Compound, Space group, Case, Theory, Remark, Result
Ba2SeH2, "P-3m1, #164", -, mBEEF, -, hole effective mass (harmonic mean over directions) 0.758 mₑ
Sr2GeO4, "P21/c, #14", -, PBEsol, doubtful, hole effective mass (harmonic mean over directions) 5.021 mₑ
RbHgBiBr6, "P312, #149", -, LDA, doubtful, hole effective mass (harmonic mean over directions) 3.279 mₑ
XeF3, "P21/c, #14", -, r2SCAN+D3(BJ), doubtful, hole effective mass (harmonic mean over directions) 5.977 mₑ
Pb2Y2ZnW2O12, "R-3, #148", under biaxial strain of +1% in the (0001) plane, PBEsol, -, hole effective mass (harmonic mean over directions) 0.948 mₑ; ΔE vs. the undeformed cell 2.044 meV per atom; average in-plane stress (tensile positive) 2.821 GPa
Si3Ge2Sn, "I-4m2, #119", -, r2SCAN, -, hole effective mass (harmonic mean over directions) 0.140 mₑ; Hill-averaged shear modulus GH 53.11 GPa; Hill Young's modulus EH 129.6 GPa; c11 156.8 GPa; c12 24.74 GPa
Al2Ge2O7, "C2/m, #12", -, PBEsol, doubtful, hole effective mass (harmonic mean over directions) 1.806 mₑ
SnTiBr6, Fm-3m, -, LDA, doubtful, hole effective mass (harmonic mean over directions) 0.299 mₑ
AlB2N2P, "I-4m2, #119", -, LDA, -, hole effective mass (harmonic mean over directions) 0.404 mₑ
LuCu2GaS4, "I-4, #82", -, r2SCAN, doubtful, hole effective mass (harmonic mean over directions) 1.805 mₑ
InGa5P3As3, P3m1, -, r2SCAN+SOC, -, hole effective mass (harmonic mean over directions) 0.223 mₑ
RbLiTlSb, R3m, -, PBEsol, -, hole effective mass (harmonic mean over directions) 0.386 mₑ; Hill-averaged shear modulus GH 9.60 GPa; Hill Young's modulus EH 24.46 GPa; c11 37.36 GPa; c12 14.47 GPa